Crystal & Space group & Functional & Result \\
\hline
magnesium aluminium oxide spinel & Fd$\bar{3}$m & HSE06 & cell volume 527.0 Å³; number of atoms in the cell 56; volume per atom 9.410 Å³ \\
monoclinic yttrium ultraphosphate & C2/c & r²SCAN & cell volume 2059 Å³; number of atoms in the cell 160 \\
tetragonal HfO$_{8}$TiZr$_{2}$ & P$\bar{4}$m2 & PBE & cell volume 133.6 Å³; number of atoms in the cell 12 \\
triclinic CuFFeH$_{2}$O$_{3}$ & P$\bar{1}$ & r²SCAN+U+rVV10 & cell volume (16 atoms) 141.4 Å³; volume per atom 8.840 Å³ \\
CaMgP2Se6 & R3 & HSE06+D3 & cell volume (hexagonal axes, Z = 3) 716.7 Å³ \\
monoclinic AsCu$_{5}$Pd$_{4}$ & C2/m & r²SCAN & cell volume (Z = 2) 266.6 Å³ \\
trigonal Li$_{13}$Sn$_{5}$ & P$\bar{3}$m1 & r²SCAN & cell volume (Z = 1) 323.8 Å³ \\
monoclinic O$_{2}$Pt$_{2}$SSe & Pm & vdW-DF-cx & cell volume (6 atoms) 86.51 Å³ \\
tetragonal iron difluoride & I$\bar{4}$2d & r²SCAN+U & cell volume 180.8 Å³; number of atoms in the cell 12 \\
monoclinic CoF$_{11}$Hf$_{2}$Na & C2/m & PBE+U & cell volume 434.4 Å³; number of formula units Z 2; volume per atom 14.48 Å³ \\
MgAgAl4 & C2/m & r²SCAN & cell volume (12 atoms) 205.2 Å³; volume per atom 17.10 Å³ \\
trigonal InTe$_{8}$Zr$_{4}$ & P$\bar{3}$m1 & r²SCAN & cell volume 472.7 Å³; number of formula units Z 1 \\
tetragonal HMnSiZr & P4/nmm & PBE & cell volume 97.52 Å³; number of atoms in the cell 8 \\
monoclinic ferrous orthotitanate & C2/c & r²SCAN+U & cell volume (56 atoms) 626.6 Å³ \\
HfNb2Sn & P42/mmc & PBEsol & cell volume (8 atoms) 152.6 Å³ \\
tetragonal GeNiOPo & P4/nmm & r²SCAN+rVV10 & cell volume (8 atoms) 150.7 Å³; volume per atom 18.84 Å³ \\